We ran LDA on Ca2PdN2 in I4/mmm and found that its density of states within about 0.2 eV of the Fermi energy is 0.839 states/eV per atom.
When antisite W on the S sublattice (W_{S}) in tungstenite (WS₂) in P6₃/mmc (at the allowed chemical potentials that minimize its formation energy) is calculated with r²SCAN+rVV10 with HSE06 band edges, the ΔEf(q = +2) with the Fermi energy at the VBM is 4.28 eV, the ΔEf(q = +1) with the Fermi energy at the VBM is 4.17 eV, the ΔEf(q = 0) with the Fermi energy at the VBM is 4.98 eV and the ΔEf(q = -1) with the Fermi energy at the VBM is 6.82 eV.
We ran HSE06 on CsH2N in Cm (-1% biaxial strain in the (100) plane) and found that its lowest zone-center optical phonon frequency (negative if imaginary) is 58.92 cm⁻¹.
We ran r²SCANh on PdSr₄Se₃ in R3̄m and found that its theoretical direct gap Eg^dir is 1.58 eV, its bandgap calculated with spin–orbit coupling (SOC) is 1.51 eV, its ρ_calc is 4.70 g/cm3 and its decomposition energy (negative if stable) is 63 meV atom⁻¹.